GaAlO3 (#148) was studied in PET-OMat-S (machine-learned potential), where its cell volume (hexagonal axes, Z = 6) equals 282.3 Å³ and its volume per atom equals 9.411 Å³.